Computed values

langasite-type BNGS; r2SCAN meta-GGA; Ba RMS displacement per axis at 0 K: 0.037 angstrom; Ga RMS displacement per axis at 0 K: 0.038 angstrom; Nb RMS displacement per axis at 0 K: 0.034 angstrom; Si RMS displacement per axis at 0 K: 0.042 angstrom; O RMS displacement per axis at 0 K: 0.060 angstrom
Nd2MgCu2 (P4/mbm, #127); r2SCAN meta-GGA; Nd RMS displacement per axis at 0 K: 0.041 angstrom; Mg RMS displacement per axis at 0 K: 0.066 angstrom; Cu RMS displacement per axis at 0 K: 0.051 angstrom
MoAl12 (Im-3, #204); r2SCAN meta-GGA; Mo RMS displacement per axis at 0 K: 0.031 angstrom; Al RMS displacement per axis at 0 K: 0.054 angstrom
SrHfF6 (P21/c, #14); r2SCAN meta-GGA; Sr RMS displacement per axis at 0 K: 0.043 angstrom; Hf RMS displacement per axis at 0 K: 0.033 angstrom; F RMS displacement per axis at 0 K: 0.071 angstrom
LiVO(PO4) (Pnma); r²SCAN+U; Li RMS displacement per axis at 0 K: 0.092 angstrom; V RMS displacement per axis at 0 K: 0.037 angstrom; P RMS displacement per axis at 0 K: 0.038 angstrom; O RMS displacement per axis at 0 K: 0.057 angstrom
Ba2CuZnO2Se2 (P3m1, #156); r2SCAN meta-GGA; Ba RMS displacement per axis at 0 K: 0.040 angstrom; Cu RMS displacement per axis at 0 K: 0.053 angstrom; Zn RMS displacement per axis at 0 K: 0.049 angstrom; O RMS displacement per axis at 0 K: 0.063 angstrom; Se RMS displacement per axis at 0 K: 0.045 angstrom
ZnBeSe2 (I-42d); r2SCAN meta-GGA; Zn RMS displacement per axis at 0 K: 0.046 angstrom; Be RMS displacement per axis at 0 K: 0.069 angstrom; Se RMS displacement per axis at 0 K: 0.040 angstrom
Ti2Pt2AlSb (I-42d); r2SCAN meta-GGA; Ti RMS displacement per axis at 0 K: 0.040 angstrom; Pt RMS displacement per axis at 0 K: 0.029 angstrom; Al RMS displacement per axis at 0 K: 0.048 angstrom; Sb RMS displacement per axis at 0 K: 0.032 angstrom
HfTi5N5 (C2/m, #12); r2SCAN meta-GGA; Hf RMS displacement per axis at 0 K: 0.026 angstrom; Ti RMS displacement per axis at 0 K: 0.039 angstrom; N RMS displacement per axis at 0 K: 0.049 angstrom
NaP4N7 (C2/c, #15); r2SCAN meta-GGA; Na RMS displacement per axis at 0 K: 0.067 angstrom; P RMS displacement per axis at 0 K: 0.037 angstrom; N RMS displacement per axis at 0 K: 0.052 angstrom
FeTi3S6 (P-31c); r2SCAN meta-GGA; Fe RMS displacement per axis at 0 K: 0.059 angstrom; Ti RMS displacement per axis at 0 K: 0.047 angstrom; S RMS displacement per axis at 0 K: 0.049 angstrom
MoN (P63/mmc); r2SCAN meta-GGA; Mo RMS displacement per axis at 0 K: 0.030 angstrom; N RMS displacement per axis at 0 K: 0.050 angstrom
Ba4Nb3O10 (I4/mmm, #139); r2SCAN meta-GGA; Ba RMS displacement per axis at 0 K: 0.036 angstrom; Nb RMS displacement per axis at 0 K: 0.030 angstrom; O RMS displacement per axis at 0 K: 0.057 angstrom
Sr2Rh5B4 (Fmmm); r2SCAN meta-GGA; Sr RMS displacement per axis at 0 K: 0.040 angstrom; Rh RMS displacement per axis at 0 K: 0.033 angstrom; B RMS displacement per axis at 0 K: 0.061 angstrom
Tl6TeO12 (R-3, #148); r2SCAN meta-GGA; Tl RMS displacement per axis at 0 K: 0.032 angstrom; Te RMS displacement per axis at 0 K: 0.029 angstrom; O RMS displacement per axis at 0 K: 0.058 angstrom
ordered Sc0.25Al0.75N (Cm, #8); r2SCAN meta-GGA; Sc RMS displacement per axis at 0 K: 0.039 angstrom; Al RMS displacement per axis at 0 K: 0.043 angstrom; N RMS displacement per axis at 0 K: 0.050 angstrom
Ba2YCu5S6 (C2/m, #12); r2SCAN meta-GGA; Ba RMS displacement per axis at 0 K: 0.040 angstrom; Y RMS displacement per axis at 0 K: 0.039 angstrom; Cu RMS displacement per axis at 0 K: 0.053 angstrom; S RMS displacement per axis at 0 K: 0.052 angstrom
La2Zn6Ge3 (P-62m, #189); r2SCAN meta-GGA; La RMS displacement per axis at 0 K: 0.034 angstrom; Zn RMS displacement per axis at 0 K: 0.049 angstrom; Ge RMS displacement per axis at 0 K: 0.041 angstrom
K3NaMo2O8 (C2/c, #15); r2SCAN meta-GGA; K RMS displacement per axis at 0 K: 0.066 angstrom; Na RMS displacement per axis at 0 K: 0.066 angstrom; Mo RMS displacement per axis at 0 K: 0.041 angstrom; O RMS displacement per axis at 0 K: 0.077 angstrom
CaMg5Sb4 (P-3m1); r²SCAN+rVV10; Ca RMS displacement per axis at 0 K: 0.056 angstrom; Mg RMS displacement per axis at 0 K: 0.064 angstrom; Sb RMS displacement per axis at 0 K: 0.041 angstrom
CaMnSnO4 (Imma); r²SCAN+U; Ca RMS displacement per axis at 0 K: 0.047 angstrom; Mn RMS displacement per axis at 0 K: 0.045 angstrom; Sn RMS displacement per axis at 0 K: 0.032 angstrom; O RMS displacement per axis at 0 K: 0.057 angstrom
Sr2ZnCoO2Se2 (P3m1); r2SCAN meta-GGA; Sr RMS displacement per axis at 0 K: 0.043 angstrom; Zn RMS displacement per axis at 0 K: 0.048 angstrom; Co RMS displacement per axis at 0 K: 0.046 angstrom; O RMS displacement per axis at 0 K: 0.059 angstrom; Se RMS displacement per axis at 0 K: 0.043 angstrom
KNa3WO5 (C2/m, #12); r2SCAN meta-GGA; K RMS displacement per axis at 0 K: 0.061 angstrom; Na RMS displacement per axis at 0 K: 0.063 angstrom; W RMS displacement per axis at 0 K: 0.030 angstrom; O RMS displacement per axis at 0 K: 0.060 angstrom
Sr3UZr2N6 (C2/m, #12); r2SCAN meta-GGA; Sr RMS displacement per axis at 0 K: 0.037 angstrom; U RMS displacement per axis at 0 K: 0.024 angstrom; Zr RMS displacement per axis at 0 K: 0.034 angstrom; N RMS displacement per axis at 0 K: 0.057 angstrom
Sn3O4 (tritin tetroxide) (Pbam, #55); r2SCAN meta-GGA; Sn RMS displacement per axis at 0 K: 0.037 angstrom; O RMS displacement per axis at 0 K: 0.058 angstrom
TlScS2 (P63/mmc, #194); r2SCAN meta-GGA; Tl RMS displacement per axis at 0 K: 0.047 angstrom; Sc RMS displacement per axis at 0 K: 0.047 angstrom; S RMS displacement per axis at 0 K: 0.052 angstrom
α-uranyl hydroxide; r²SCAN+rVV10; U RMS displacement per axis at 0 K: 0.028 angstrom; O RMS displacement per axis at 0 K: 0.062 angstrom; H RMS displacement per axis at 0 K: 0.130 angstrom
Cs2TiGe3O9 (P63/m, #176); r2SCAN meta-GGA; Cs RMS displacement per axis at 0 K: 0.044 angstrom; Ti RMS displacement per axis at 0 K: 0.040 angstrom; Ge RMS displacement per axis at 0 K: 0.036 angstrom; O RMS displacement per axis at 0 K: 0.063 angstrom
BaCu2As2 (I4/mmm); r2SCAN meta-GGA; Ba RMS displacement per axis at 0 K: 0.040 angstrom; Cu RMS displacement per axis at 0 K: 0.053 angstrom; As RMS displacement per axis at 0 K: 0.046 angstrom
Ca2Mn3O8 (C2/m); r²SCAN+U; Ca RMS displacement per axis at 0 K: 0.045 angstrom; Mn RMS displacement per axis at 0 K: 0.035 angstrom; O RMS displacement per axis at 0 K: 0.052 angstrom
Ti3GaC2 (P63/mmc, #194); r2SCAN meta-GGA; Ti RMS displacement per axis at 0 K: 0.036 angstrom; Ga RMS displacement per axis at 0 K: 0.046 angstrom; C RMS displacement per axis at 0 K: 0.050 angstrom